r2SCAN+rVV10 gives Ba2LaInSe4 (space group P2/m) an average volume of barium atoms by Bader partitioning of 28.1 Å³, an average volume of lanthanum atoms by Bader partitioning of 23.3 Å³, an average volume of indium atoms by Bader partitioning of 29.2 Å³ and an average volume of selenium atoms by Bader partitioning of 39.0 Å³.
r²SCAN gives Na3Rh(NO2)6 (sodium hexanitrorhodate(III)) (space group R-3m) an average volume of sodium atoms by Bader partitioning of 8.5 Å³, an average volume of rhodium atoms by Bader partitioning of 12.6 Å³, an average volume of nitrogen atoms by Bader partitioning of 7.5 Å³ and an average volume of oxygen atoms by Bader partitioning of 15.4 Å³.